Simulation summary

crystal & space group & system & method & remark & result \\
\hline
Ca3Pd2Sn3 & C2/m & - & r²SCAN & - & electrons per atom (filled shells, Pd 4d) 9.5; band centre from the Fermi level (filled shells, Pd 4d) -3.33 eV; electrons per atom (filled shells, Sn 5s) 1.6; band centre from the Fermi level (filled shells, Sn 5s) -7.26 eV; electrons per atom (filled shells, Sn 5p) 3.3; band centre from the Fermi level (filled shells, Sn 5p) -2.26 eV \\
Ag2CuAl3 & P3m1 & - & rMS-RPBEl & - & volume 15.7 Å³/atom \\
D1a WNi4 & - & - & RPA@r2SCAN & - & energy of formation -0.03 eV/atom \\
P63/mmc Cr2AlC(0001) on P4/mbm KAlF4(001) & - & - & r2SCAN+rVV10 with HSE06 band edges & this method failed a lab check: a barrier's change between two metals on one substrate & electron barrier 5.80 eV; hole barrier 3.90 eV \\
BaZnAl3 & I-4m2 & - & HSE06 & - & volume 23.2 Å³/atom \\
V5GaC2 & Immm & - & r²SCAN & - & field gradient Vzz (Ga) 7.63 ×10²¹ V/m²; field gradient's asymmetry (Ga) 0.01; quadrupole coupling size (Ga) 31.6 MHz; highest NQR line (Ga) 15.8 MHz; field gradient Vzz (C) -0.07 ×10²¹ V/m²; field gradient's asymmetry (C) 0.50 \\
Zr2CoNi & Amm2 & uniaxially strained by -2% along [001] & r²SCAN & - & lattice constant a 4.088 Å; lattice constant b 3.266 Å; lattice constant c 9.715 Å; density 7.682 g/cm³; mean distance to the nearest neighbour 2.641 Å; shortest distance from Zr to its first shell of neighbours 2.658 Å \\
YbHg3 & P6_3/mmc & - & r²SCAN & - & elastic constant (C11) 64.4 GPa; elastic constant (C12) 47.7 GPa; elastic constant (C13) 36.9 GPa; elastic constant (C33) 82.7 GPa; elastic constant (C44) 15.3 GPa \\